Simulation summary

| Compound | Symmetry | System | Method | Result |
|---|---|---|---|---|
| Ce1 Li1 Se1 Te1 | R3m, No. 160 | - | HSE06 | calculated direct band gap 2.29 eV |
| C1 In1 Nb1 Ta1 | P-6m2, No. 187 | - | PBEsol | cell volume per atom 15.4 A^3/atom |
| Cs2NaScCl6 double perovskite | Fm-3m | -2% biaxial strain in the (001) plane | HSE06 | cell volume per atom 29.0 A^3/atom |
| Rb2AgTaS4 | Fddd | neutral Ta vacancy, Ta-rich | r²SCAN+rVV10 | formation energy of the unrelaxed defect 9.94 eV; change in total magnetic moment 1 μ_B |
| Cu9 Si1 | Cmmm, No. 65 | - | r2SCAN | mean E_vac for a set of vacancies 0.72 eV |
| ZrAuGa | P3m1 | neutral Ga vacancy, 54-atom cell | r2SCAN | mean radial shift ⟨Δr⟩ of the defect's first neighbours (negative if inward) -0.073 angstrom; largest displacement magnitude among host-lattice atoms 0.160 angstrom |
| cubic Laves phase YRh2 (1 1 0) surface | - | a half-occupied layer of Rh termination above YRh | r2SCAN | vertical relaxation of surface rhodium (negative towards the centre of the slab) -0.21 angstrom |
| Al2 Ga1 N4 Sc1 | Cmmm, No. 65 | - | RPA@r²SCAN | heat of formation -1.19 eV per atom |